Computed values

sulvanite copper niobium sulfide (space group P-43m) / PBEsol / conventional cell volume 159.6 Å³ / number of atoms in the cell 8
TaNbCN (space group Pmm2) / r²SCAN / cell volume V 44.56 Å³ / number of atoms in the cell 4
Na2WS4 (space group I-42m) / r²SCAN / volume of the conventional unit cell 378.6 Å³ / number of atoms in the cell 14 / volume per atom 27.04 Å³
silver hexachloroplatinate (space group R-3) / optB86b-vdW / unit cell volume (hexagonal axes, Z = 3) 606.7 Å³ / volume per atom 22.47 Å³
indium vanadate (space group Cmcm) / PBE+D3 / cell volume V 330.0 Å³ / number of atoms in the cell 24
GdRbO2 (space group R-3m) / HSE12s / volume of the conventional unit cell (hexagonal axes, 12 atoms) 242.8 Å³
MoNbO5 (space group Amm2) / PBEsol / unit cell volume (Z = 2) 187.2 Å³ / volume per atom 13.37 Å³
CoGa12U4 (space group Im-3m) / r²SCAN / unit-cell volume (Z = 2) 625.3 Å³
LiCa2RuO6 (space group I4/m) / HSE06 / volume of the conventional unit cell 220.1 Å³ / number of formula units Z 2
AuBr2ClNa2Rb2 (space group P2/m) / LDA / cell volume 248.1 Å³ / number of atoms in the cell 8
AlCo2Si2 (space group P-3m1) / r²SCAN / unit-cell volume 60.25 Å³ / number of formula units Z 1
defect chalcopyrite zinc indium telluride / optB88-vdW / conventional cell volume (14 atoms) 481.9 Å³
Ag2Sn2Sr (space group I4/mmm) / LDA / volume of the unit cell (Z = 2) 238.7 Å³ / volume per atom 23.87 Å³
BrCa2H3 (space group P-3m1) / PET-OMat-S (machine-learned potential) / unit cell volume (Z = 1) 91.53 Å³
Fe8Mo3Ti (space group P3m1) / LDA / cell volume V (12 atoms) 136.7 Å³ / volume per atom 11.39 Å³
Mo2TaW2 (space group I4/mmm) / EAM (force field) / conventional cell volume 161.6 Å³ / number of formula units Z 2 / volume per atom 16.16 Å³